crystal; space group; functional; result
Y3CuGeS7; P6_3; r2SCAN; "one-dimensional r.m.s. amplitude of vibration of yttrium atoms at 298 K 0.091 Å; one-dimensional r.m.s. amplitude of vibration of copper atoms at 298 K 0.110 Å; one-dimensional r.m.s. amplitude of vibration of germanium atoms at 298 K 0.082 Å; one-dimensional r.m.s. amplitude of vibration of sulfur atoms at 298 K 0.089 Å"
Mn2VGa; Fm-3m; r2SCAN; "one-dimensional r.m.s. amplitude of vibration of manganese atoms at 298 K 0.081 Å; one-dimensional r.m.s. amplitude of vibration of vanadium atoms at 298 K 0.073 Å; one-dimensional r.m.s. amplitude of vibration of gallium atoms at 298 K 0.082 Å"
FeAl (iron monoaluminide); P4/mmm; r2SCAN; "one-dimensional r.m.s. amplitude of vibration of iron atoms at 298 K 0.088 Å; one-dimensional r.m.s. amplitude of vibration of aluminum atoms at 298 K 0.087 Å"
Sr5MnS6; C2/m; r2SCAN+rVV10; "one-dimensional r.m.s. amplitude of vibration of strontium atoms at 298 K 0.092 Å; one-dimensional r.m.s. amplitude of vibration of manganese atoms at 298 K 0.172 Å; one-dimensional r.m.s. amplitude of vibration of sulfur atoms at 298 K 0.101 Å"
GeTe; Pnma; r2SCAN+rVV10; "one-dimensional r.m.s. amplitude of vibration of germanium atoms at 298 K 0.139 Å; one-dimensional r.m.s. amplitude of vibration of tellurium atoms at 298 K 0.130 Å"
CrSbSe; P2_13; r2SCAN; "one-dimensional r.m.s. amplitude of vibration of chromium atoms at 298 K 0.077 Å; one-dimensional r.m.s. amplitude of vibration of antimony atoms at 298 K 0.079 Å; one-dimensional r.m.s. amplitude of vibration of selenium atoms at 298 K 0.079 Å"
KZn4AsP2; R-3m; r2SCAN; "one-dimensional r.m.s. amplitude of vibration of potassium atoms at 298 K 0.132 Å; one-dimensional r.m.s. amplitude of vibration of zinc atoms at 298 K 0.134 Å; one-dimensional r.m.s. amplitude of vibration of arsenic atoms at 298 K 0.121 Å; one-dimensional r.m.s. amplitude of vibration of phosphorus atoms at 298 K 0.105 Å"
MgTeO4; P2/c; r2SCAN; "one-dimensional r.m.s. amplitude of vibration of magnesium atoms at 298 K 0.073 Å; one-dimensional r.m.s. amplitude of vibration of tellurium atoms at 298 K 0.053 Å; one-dimensional r.m.s. amplitude of vibration of oxygen atoms at 298 K 0.073 Å"
Mg2MnSbO6; P1; r2SCAN+U; "one-dimensional r.m.s. amplitude of vibration of magnesium atoms at 298 K 0.072 Å; one-dimensional r.m.s. amplitude of vibration of manganese atoms at 298 K 0.060 Å; one-dimensional r.m.s. amplitude of vibration of antimony atoms at 298 K 0.052 Å; one-dimensional r.m.s. amplitude of vibration of oxygen atoms at 298 K 0.071 Å"
CoNi4; R-3m; r2SCAN; "one-dimensional r.m.s. amplitude of vibration of cobalt atoms at 298 K 0.067 Å; one-dimensional r.m.s. amplitude of vibration of nickel atoms at 298 K 0.066 Å"
Cu2SnSeS2; Cmc2_1; r2SCAN; "one-dimensional r.m.s. amplitude of vibration of copper atoms at 298 K 0.132 Å; one-dimensional r.m.s. amplitude of vibration of tin atoms at 298 K 0.102 Å; one-dimensional r.m.s. amplitude of vibration of selenium atoms at 298 K 0.102 Å; one-dimensional r.m.s. amplitude of vibration of sulfur atoms at 298 K 0.104 Å"
Ba4Ta2WO12; R3m; r2SCAN; "one-dimensional r.m.s. amplitude of vibration of barium atoms at 298 K 0.082 Å; one-dimensional r.m.s. amplitude of vibration of tantalum atoms at 298 K 0.058 Å; one-dimensional r.m.s. amplitude of vibration of tungsten atoms at 298 K 0.062 Å; one-dimensional r.m.s. amplitude of vibration of oxygen atoms at 298 K 0.089 Å"
Zn3MnS4; P3m1; r2SCAN; "one-dimensional r.m.s. amplitude of vibration of zinc atoms at 298 K 0.109 Å; one-dimensional r.m.s. amplitude of vibration of manganese atoms at 298 K 0.116 Å; one-dimensional r.m.s. amplitude of vibration of sulfur atoms at 298 K 0.099 Å"
UB2O6 (uranyl metaborate); C2/c; r2SCAN+rVV10; "one-dimensional r.m.s. amplitude of vibration of uranium atoms at 298 K 0.079 Å; one-dimensional r.m.s. amplitude of vibration of boron atoms at 298 K 0.096 Å; one-dimensional r.m.s. amplitude of vibration of oxygen atoms at 298 K 0.117 Å"